Computed values

DFT (r2SCAN) gives In$_{2}$Ga$_{3}$N$_{5}$ (indium gallium nitride) (space group R3m, rhombohedral) a unit cell volume (hexagonal axes) of 390.7 Å³, a number of formula units Z of 3 and a volume per atom of 13.02 Å³.
DFT-LDA gives Cs$_{2}$PtH$_{2}$ (cesium platinum hydride) (space group I4/mmm, tetragonal) a cell volume V of 232.8 Å³ and a number of formula units Z of 2.
DFT (PBEsol) predicts that ScAgOSe (space group I4$_{1}$md, tetragonal) has a unit cell volume (16 atoms) of 271.7 Å³.
GAM predicts that CoCuAl2 (space group Imm2) (remark: doubtful: it relaxed to a cell whose proportions differ from the given one's by over 8%) has a unit-cell volume of 100.3 Å³, a number of atoms in the cell of 8 and a volume per atom of 12.54 Å³.
PET-OMat-S+D3(BJ) (machine-learned potential) gives CdZnO$_{2}$ (cadmium zinc oxide) (space group Cm, monoclinic) a unit cell volume of 341.6 Å³, a number of formula units Z of 6 and a volume per atom of 14.23 Å³.
DFT (r2SCAN) predicts that Ir3ZnGa2 (space group P4/mmm) has a unit cell volume of 82.10 Å³ and a number of formula units Z of 1.
N12 gives ordered ZnSe$_{0.75}$Te$_{0.25}$ (space group Cm, monoclinic) a cell volume V (16 atoms) of 382.7 Å³.
hybrid DFT (HSE06) predicts that zirconium triiodide (ZrI$_{3}$) (space group Pmmn, orthorhombic) has a cell volume (16 atoms) of 743.2 Å³ and a volume per atom of 46.45 Å³.
MACE-MPA-0 (machine-learned potential) predicts that anhydrous cadmium sulfate (space group Cmcm) has a cell volume of 334.5 Å³, a number of atoms in the cell of 24 and a volume per atom of 13.94 Å³.
DFT (PBEsol) gives intermetallic CoAuCu$_{2}$Zn$_{4}$ (space group Pmmm, orthorhombic) a cell volume V (Z = 1) of 102.9 Å³ and a volume per atom of 12.86 Å³.
DFT (PBEsol) gives Zn2As2O7 (space group C2/m) a conventional cell volume of 260.4 Å³ and a number of atoms in the cell of 22.
r²SCAN+rVV10 predicts that YAuS$_{2}$ (yttrium gold sulfide) (space group R-3m, rhombohedral) has a unit-cell volume (hexagonal axes) of 315.4 Å³, a number of formula units Z of 3 and a volume per atom of 26.28 Å³.